Calculated properties

We ran r2SCAN with independent particles and HSE06's gap, where absorption reaches 1 per μm on RbPbIO6 (space group P6_322) (remark: by direct transitions alone, 0.86 eV above the indirect gap) and found that its optical absorption edge taken at α = 1 μm⁻¹ is 4.02 eV.